DFT results

* Co1 Hf2 Zr1 in No. 63: r2SCAN largest on-site spin moment (sphere-integrated) 0.84 Bohr magnetons
* Cr1 Sb5 Zr10 in No. 97: r2SCAN largest on-site spin moment (sphere-integrated) 3.09 Bohr magnetons